First-principles data

At the r2SCAN level, Sc5Pt4Ge6 (Immm) shows a plasma frequency of 2.19 eV, an rms Fermi velocity ⟨v_F²⟩^(1/2) of 3.46 ×10⁵ m/s, a bulk resistivity × electron mean free path of 40.0 ×10⁻¹⁶ Ω m², a minimum plasma energy ħω_p of 1.60 eV, a maximum plasma energy ħω_p of 2.82 eV and a ρ × λ (best axis) of 28.2 ×10⁻¹⁶ Ω m².
At the r2SCAN level, Sc6GeAs2S3 (C2/m) shows a plasma frequency of 4.19 eV, an rms Fermi velocity ⟨v_F²⟩^(1/2) of 6.72 ×10⁵ m/s, a bulk resistivity × electron mean free path of 19.5 ×10⁻¹⁶ Ω m², a minimum plasma energy ħω_p of 4.12 eV, a maximum plasma energy ħω_p of 4.25 eV and a ρ × λ (best axis) of 18.8 ×10⁻¹⁶ Ω m².
At the r2SCAN level, FeSbTe (Pmn21) shows a plasma frequency of 0.93 eV, an rms Fermi velocity ⟨v_F²⟩^(1/2) of 2.35 ×10⁵ m/s, a bulk resistivity × electron mean free path of 155 ×10⁻¹⁶ Ω m², a minimum plasma energy ħω_p of 0.65 eV, a maximum plasma energy ħω_p of 1.12 eV and a ρ × λ (best axis) of 120 ×10⁻¹⁶ Ω m².
At the r2SCAN level, Sr3Pd3Al2 (Pnma) shows a plasma frequency of 2.11 eV, an rms Fermi velocity ⟨v_F²⟩^(1/2) of 3.29 ×10⁵ m/s, a bulk resistivity × electron mean free path of 39.5 ×10⁻¹⁶ Ω m², a minimum plasma energy ħω_p of 1.67 eV, a maximum plasma energy ħω_p of 2.77 eV and a ρ × λ (best axis) of 24.5 ×10⁻¹⁶ Ω m².
According to r2SCAN, Sc4Pt2Ag (R-3m) has a plasma frequency of 3.27 eV, an rms Fermi velocity ⟨v_F²⟩^(1/2) of 3.35 ×10⁵ m/s, a bulk resistivity × electron mean free path of 16.6 ×10⁻¹⁶ Ω m², a minimum plasma energy ħω_p of 3.22 eV, a maximum plasma energy ħω_p of 3.29 eV and a ρ × λ (best axis) of 16.2 ×10⁻¹⁶ Ω m².
At the r2SCAN level, Ba4CeRh3O12 (C2/m) shows a plasma frequency of 0.87 eV, an rms Fermi velocity ⟨v_F²⟩^(1/2) of 1.22 ×10⁵ m/s, a bulk resistivity × electron mean free path of 84.7 ×10⁻¹⁶ Ω m², a minimum plasma energy ħω_p of 0.72 eV, a maximum plasma energy ħω_p of 1.08 eV and a ρ × λ (best axis) of 58.8 ×10⁻¹⁶ Ω m².
At the r2SCAN level, HfNiGa2 (I4mm) shows a plasma frequency of 1.60 eV, an rms Fermi velocity ⟨v_F²⟩^(1/2) of 2.05 ×10⁵ m/s, a bulk resistivity × electron mean free path of 42.9 ×10⁻¹⁶ Ω m², a minimum plasma energy ħω_p of 1.58 eV, a maximum plasma energy ħω_p of 1.63 eV and a ρ × λ (best axis) of 41.0 ×10⁻¹⁶ Ω m².
At the r2SCAN level, Rh6PdPt2 (P42/mnm) shows a plasma frequency of 5.97 eV, an rms Fermi velocity ⟨v_F²⟩^(1/2) of 3.50 ×10⁵ m/s, a bulk resistivity × electron mean free path of 5.31 ×10⁻¹⁶ Ω m², a minimum plasma energy ħω_p of 5.93 eV, a maximum plasma energy ħω_p of 6.05 eV and a ρ × λ (best axis) of 5.16 ×10⁻¹⁶ Ω m².